Computed values

LDA predicts that cubic ZnLa [No. 221] has a conventional cell volume of 49.51 Å³, a number of formula units Z of 1 and a volume per atom of 24.75 Å³.
r²SCAN predicts that Mn3B [P42/n] has a volume of the conventional unit cell of 328.6 Å³ and a number of formula units Z of 8.
OFR2 gives hexagonal Na3Sb [No. 194] a unit cell volume (8 atoms) of 225.8 Å³.
GGA-PBEsol gives orthorhombic Ga2Y2La [No. 69] a volume of the conventional unit cell of 526.5 Å³, a number of formula units Z of 4 and a volume per atom of 26.32 Å³.
r²SCAN predicts that tetragonal Ni4YP2 [No. 136] has a unit-cell volume (Z = 2) of 178.2 Å³.
HSE predicts that tetragonal NiY2O4 [No. 139] has a unit cell volume of 166.2 Å³ and a number of formula units Z of 2.
r²SCAN predicts that monoclinic ZnNi2 [No. 12] has a cell volume of 134.2 Å³, a number of formula units Z of 4 and a volume per atom of 11.18 Å³.
r²SCAN predicts that tetragonal LaCa8 [No. 139] has a conventional cell volume (18 atoms) of 771.7 Å³.
r²SCAN predicts that rhombohedral KBr3 [No. 166] has a unit-cell volume (hexagonal axes) of 565.1 Å³ and a number of formula units Z of 3.
GGA-PBEsol gives monoclinic SnCO4 [No. 9] a unit cell volume (Z = 4) of 287.8 Å³ and a volume per atom of 11.99 Å³.
r²SCAN gives orthorhombic Sn5Pt3Ca2 [No. 62] a conventional cell volume of 880.8 Å³, a number of atoms in the cell of 40 and a volume per atom of 22.02 Å³.
SevenNet-l3i5 (machine-learned potential) predicts that spinel Hf3N4 has a unit cell volume (56 atoms) of 746.3 Å³.